First-principles data

## Ag2CdGeSeTe3 (space group Cm)
B3PW91 results
calculated smallest valence-to-conduction band gap at the same k-point: 0.835 eV